Calculations on Na2MgH4 (space group Fd-3m, No. 227) (temperature: 600, bands: hse06, doping: 21) with Boltzmann transport at a constant relaxation time (r²SCAN's bands fitted to HSE06's, with spin-orbit coupling) yield a Seebeck coefficient at 600 K and an electron concentration of 10²¹ cm⁻³ in the constant relaxation time approximation of -81 μV/K, a m*_cond (n-type, n = 10²¹ cm⁻³, T = 600 K) of 0.68 m_0, a Fermi surface complexity factor at an electron concentration of 10²¹ cm⁻³ and 600 K of 3.0, a power factor S²σ at optimal electron doping at 600 K for a relaxation time of 10 fs of 8.8 μW/(cm K²), a maximum n-type power factor along the best axis at 600 K (τ = 10 fs) of 8.8 μW/(cm K²) and a best-to-worst-axis S²σ ratio at 600 K, at the electron concentration that maximises the best-axis S²σ of 1.0.

Calculations on PdBr2 (space group Pnnm) (temperature: 600, doping: 21) with a constant relaxation time in r²SCAN with spin-orbit coupling yield a Seebeck coefficient at 600 K and an electron concentration of 10²¹ cm⁻³ in the constant relaxation time approximation of -203 μV/K and a Seebeck coefficient at 600 K and a hole concentration of 10²¹ cm⁻³ in the constant relaxation time approximation of 85 μV/K.